Calculations on holes in BPS4 (space group I222) with r²SCAN with spin–orbit coupling yield a Seebeck coefficient at 900 K (doping 1e+18 per cm³) of 759 μV/K, a Seebeck coefficient at 900 K (doping 1e+19 per cm³) of 560 μV/K, a Seebeck coefficient at 900 K (doping 1e+20 per cm³) of 362 μV/K and a Seebeck coefficient at 900 K (doping 1e+21 per cm³) of 167 μV/K.
Calculations on Y4SiSe3 (space group Pm-3m) with r2SCAN meta-GGA yield a formation energy of -1.82 eV/atom.